At the vdW-DF-cx level, HfN (P63/mmc) (initially NiAs-type) (remark: doubtful: it includes the strain energy of another functional's geometry) shows a relative energy E_rel (reference: P63/mmc structure) of 345.6 meV per atom.